Computed values

r2SCAN predicts that MoO$_{6}$Ra$_{2}$Zn (Fm$\bar{3}$m) has an energy above hull of 11 meV/atom, a cohesive energy of 5.20 eV/atom, a density of 8.45 g/cm³ and a formation energy with spin-orbit coupling of -2.496 eV/atom. r2SCAN predicts that the (10-11) surface of CaBi5 (P-3m1) (remark: perhaps lowered by a distortion) has a surface energy of 0.18 J/m². HSE06 gives Cs5FeO4 (P21/c) a calculated least direct gap of 2.69 eV. r²SCAN+rVV10 gives Zr5As2Te4 (R-3m) a plasma frequency of 1.99 eV, a rms Fermi velocity of 3.48 ×10⁵ m/s, a resistivity times mean free path of 50.6 ×10⁻¹⁶ Ω m², a lowest plasma frequency of 0.99 eV, a highest plasma frequency of 2.33 eV and a resistivity times mean free path along best axis of 38.1 ×10⁻¹⁶ Ω m². r²SCAN+rVV10 gives orthorhombic Ag$_{5}$SbS$_{4}$(010)/orthorhombic SrHfO$_{3}$(101) a work of separation of 0.56 J/m², a shortest distance across of 2.06 Å and an interface dipole of 2.88 eV. r²SCAN+U predicts that Br$_{6}$GaNpTl (P4$_{2}$nm) has a magnetic moment of 0.00 μB per atom. r2SCAN predicts that Co$_{5}$Fe$_{3}$ (R$\bar{3}$m) has a nearest neighbours (Fe–Co) of 2.44 Å and a nearest neighbours (Co–Co) of 2.45 Å. r2SCAN predicts that a CuSi$_{2}$Zr(102) slab (P4/nmm) (top layer CuSi, then Zr) has a work function of 4.38 eV. r²SCAN0 gives RbLiWO4 (I-4) (-3.6% uniaxial strain along [001], other dimensions held) a calculated smallest direct gap of 7.760 eV, an energy relative to the unstrained cell of 2.448 meV/atom and a uniaxial stress, positive in tension of -1.277 GPa. r2SCAN gives LaO$_{2}$Y (R$\bar{3}$m) (remark: metallic, and in good metals electrons carry most of the heat) a bulk over shear modulus of 2.33, a longitudinal sound speed of 5.50 km/s, a transverse sound speed of 2.88 km/s, a mean sound speed of 3.22 km/s, a Debye temperature of 348 K and a minimum lattice thermal conductivity of 0.82 W/(m K). rVV10 predicts that Ge$_{2}$PtS$_{4}$Se$_{2}$ (Cm) (remark: doubtful) has an electron effective mass of 0.44 electron masses. G0W0@HSE06 gives I$_{6}$Pb$_{5}$S$_{2}$ (C2/m) (at the r2SCAN+rVV10 geometry) a calculated least direct gap of 2.90 eV. When it is measured, the optical gap is 2.0 eV (single crystal, 298 K, approximate value, reflectance). r²SCAN+rVV10 with HSE06 band edges gives the cubic GaAs(100)/cubic GaP(100) interface, fit 2 a valence offset (film less substrate) of 0.53 eV. r²SCAN+rVV10 gives Y3Ag3ZrTe8 (R-3m) an electron mass (in the ab plane) of 0.76 m_e and an electron mass (along c) of 0.51 m_e. r2SCAN predicts that Rh$_{5}$Ti$_{4}$Zr (P4/mmm) has a wavelength (dip in reflectance) of 510 nm and a reflectance (dip in reflectance) of 42 %. r2SCAN predicts that GePb$_{2}$Sn$_{2}$ (R$\bar{3}$m) has a volume of 35.2 Å³ per atom. r2SCAN gives NbIr deposited on 4H-SiC(0001) an interface energy of 1.01 J/m². PBEsol predicts that a GaIn$_{2}$Te$_{3}$(110) slab (I4/mmm) (t$_{film}$ = 12.1 Å) has a work function of 4.45 eV. r²SCAN+rVV10 gives a film of Au(001) on AlF$_{3}$(01$\bar{1}$2) (remark: this method failed a lab check: a work of adhesion's change between two substrates) a work of separation of 0.34 J/m², a work of adhesion (at most twice the metal's surface energy) of 0.34 J/m² and a contact angle of 139 degrees. r2SCAN predicts that FeMn$_{2}$NNi (P4/mmm) has a unscreened plasma energy of free electrons of 3.47 eV, a least unscreened plasma energy over polarisations of 3.31 eV, a lowest plasmon of 13.35 eV, a sunlight absorbed by an opaque piece of 50 %, a daylight through a 10 nm film of 26 % and a width of hyperbolic range of 0.00 eV. r²SCAN+U predicts that B$_{6}$InMnO$_{18}$Sr$_{6}$ (P$\bar{1}$) has an electrons per atom (filled shells, Mn 3d) of 4.9, a band centre from the valence band top (filled shells, Mn 3d) of -3.87 eV, an electrons per atom (filled shells, In 5s) of 0.5, a band centre from the valence band top (filled shells, In 5s) of -6.31 eV, an electrons per atom (filled shells, In 5p) of 0.7 and a band centre from the valence band top (filled shells, In 5p) of -4.88 eV. r²SCAN+U predicts that CrF$_{6}$K$_{2}$Mg (I4/mmm) has an electron effective mass of 4.40 electron masses. r²SCAN+rVV10 predicts that C10H7N3O5Zn (Cc) has a formation energy of -0.44 eV per atom. HSE06 gives a hafnium–fluorine defect pair (Hf$_{In}$–F$_{O}$) in bixbyite In$_{2}$O$_{3}$ (Ia$\bar{3}$) a binding energy (positive if they attract) (F_O(+1) + Hf_In(+1) → F_O–Hf_In(+2)) of -0.49 eV.